La2MgIn in #123 by r2SCAN -> 5d-projected local density of states at the Fermi level per eV per lanthanum atom 1.08, 4f-projected local density of states at the Fermi level per eV per lanthanum atom 0.12, 5s-projected local density of states at the Fermi level per eV per indium atom 0.028, 5p-projected local density of states at the Fermi level per eV per indium atom 0.57
Sr2Au5Ga4 in #69 by r2SCAN -> 4d-projected local density of states at the Fermi level per eV per strontium atom 0.51, 5d-projected local density of states at the Fermi level per eV per gold atom 0.086, 4s-projected local density of states at the Fermi level per eV per gallium atom 0.068, 4p-projected local density of states at the Fermi level per eV per gallium atom 0.45